First-principles data

formula & method & remark & energy of H2O's fragments side by side in r2SCAN [eV] \\
\hline
NaCl-type manganese mononitride(110) & DFT (r2SCAN) & on (110), O next to Mn, H to N & -1.03 \\